crystal	space group	system	theory	remark	result
Ga4TiO8	C2/m, #12	O_i center, at the allowed chemical potentials that minimize its formation energy	r²SCAN with HSE06 band edges	-	formation energy with Fermi level at valence band top (charge +4) 0.41 eV; formation energy with Fermi level at valence band top (charge +3) 0.35 eV; formation energy with Fermi level at valence band top (charge +2) 0.29 eV; formation energy with Fermi level at valence band top (charge +1) 1.51 eV; formation energy with Fermi level at valence band top (charge 0) 3.05 eV; formation energy with Fermi level at valence band top (charge -1) 5.76 eV
MgCdZn2Se4	I-42m	Li on Zn's site, in the growth that favours it most	r²SCAN+rVV10 with HSE06 band edges	further charges may be stable	formation energy with Fermi level at valence band top (charge +1) 1.40 eV; formation energy with Fermi level at valence band top (charge 0) 1.00 eV; formation energy with Fermi level at valence band top (charge -1) 1.36 eV
SnNb2O6	C2/c	interstitial O, in the growth that favours it most	r²SCAN with HSE06 band edges	further charges may be stable	formation energy with Fermi level at valence band top (charge 0) 1.88 eV; formation energy with Fermi level at valence band top (charge -2) 4.94 eV
2H-MoS2	-	Ar_i center, at the allowed chemical potentials that minimize its formation energy	r²SCAN+rVV10 with HSE06 band edges	-	formation energy with Fermi level at valence band top (charge 0) 3.88 eV